Simulation summary

compound	symmetry	method	remark	total magnetic moment [μB per formula unit]
CaFe4Al6Si2	Immm	r2SCAN	-	0.00
CsNb2HO5	Pna21	PBE0	-	0.00
Zr2IrSn	C2/m	r2SCAN	-	0.00
Mn3Rh4Bi	R-3m	r2SCAN+rVV10	-	14.05
CoNbTe2	P21/c	r2SCAN+rVV10	-	0.00
Fe2CoNi	P4/mmm	r2SCAN	-	7.83
Li2IrO3	P21/m	r2SCAN	-	0.00
AgNi2IO6	R3	r2SCAN+U	-	0.00
Cu4SeSO10	Cm	revPBE+D3(BJ)	-	0.00
copper(II) hexafluorotitanate	P-1	r2SCAN+U	-	0.00
monoclinic copper(II) fluoride	-	r2SCAN	-	0.00
KLiLa4Ge2Te3	P3m1	r2SCAN	-	0.00
bismuth ferrite	Pm	r2SCAN	not the ground state	5.0
Rb4K2Co2O5	C2/m	PBE+U	-	0.00
rutile-type cobalt(II) fluoride	-	r2SCAN+U	-	0.00
Sc5Ga2Te2	Cmce	r2SCAN	-	2.99
Ba2Cr4SiAs3	P4mm	PBE	-	0.00
LiBa2BiO	P4/mmm	r2SCAN+rVV10	-	0.00
Ca3SnN	Pm-3m	r2SCAN	-	0.44
Mg2TaN2	P-3m1	r2SCAN+rVV10	-	0.00
Ac2RuO5	I4/m	r2SCAN	-	0.00
ZrZnSb2	Pmmn	r2SCAN	-	0.00
CaBiO2I	I4mm	r2SCAN+rVV10	-	0.00
La2PdSiO6	P1	r2SCAN	-	0.00